formula; space group; functional; remark; result
Zr-Pd-Al compound Zr₄PdAl; I422; DFT (r2SCAN); -; "interband contribution to ε2 at 3 eV 12; interband contribution to ε2 at 5 eV 8.5"
aluminum silicon strontium oxide glass (Si/(Al+Si+Sr) = 0.33, Sr/(Al+Si+Sr) = 0.2); -; r²SCAN+rVV10; a learned potential made the glass; "density 3.028 g/cm^3; E-modulus 79.334 GPa; average number of nearest neighbors per cation 4.610; mean nearest-neighbour bond distance 1.970 angstrom; formation energy per atom -3.185 eV per atom"
4H-BaRuO3; P63/mmc; DFT (r2SCAN); -; proportion of the equilibrium crystal habit covered by {0001} faces 5 %
Nd (0001) [P6₃/mmc]/WN (0001) [P-6m2] interface; -; r²SCAN+rVV10; -; "work of separation (WoS) 4.82 J/m^2; shortest interfacial contact distance 2.27 angstrom; V_CPD -3.80 eV"